First-principles data

hexagonal CaIn2Ni3 in P6/mmm, hexagonal
functional: r2SCAN
bulk modulus: 98 GPa

trigonal CaMgNi2P2 in P-3m1, trigonal
functional: PBEsol
lowest optical phonon at the zone centre (negative if imaginary): 133.7 cm⁻¹
resistivity from phonons at 300 K (in the basal plane): 17.75 μΩ cm
resistivity from phonons at 300 K (along c): 40.94 μΩ cm
electron-phonon coupling constant λ: 0.422
electrons' mean free path at 300 K: 6.970 nm

a-Ge7Sb10Se83
functional: r2SCAN+rVV10
remark: a learned potential made the glass
harmonic heat capacity (500 K): 0.296 J/(g K)
harmonic heat capacity (600 K): 0.298 J/(g K)

monoclinic BMnO3 in C2/c, monoclinic
functional: GW (G0W0@r2SCAN)
theoretical band gap: 1.57 eV

monoclinic Mg3N6NbTa2 in C2/m, monoclinic
functional: PBEsol
density of states within about 0.4 eV of the Fermi level: 0.302 states/eV per atom
energy of mixing from MgTaN2 and MgNbN2 in the R-3m structure: -4.427 meV/atom

monoclinic O3RbRuSr in C2/m, monoclinic
functional: r2SCAN
electron density of states mass: 5.7 m_e
effective density of conduction states at 300 K: 3.4e+20 per cm³
distance to the next conduction band of its spin: 0.01 eV
hole mass: 1.2 m_e
hole density of states mass: 4.8 m_e
effective density of valence states at 300 K: 2.6e+20 per cm³

monoclinic Au4InSn3 in P2/c, monoclinic
functional: r2SCAN
mean Bader basin volume (Au): 25.8 Å³
mean Bader basin volume (In): 19.1 Å³
mean Bader basin volume (Sn): 20.5 Å³

orthorhombic Ag6GeMg5 in Immm, orthorhombic
functional: r2SCAN
colour CIELAB (L*): 87
colour CIELAB (a*): 3
colour CIELAB (b*): -1
colour CIELAB (C*): 3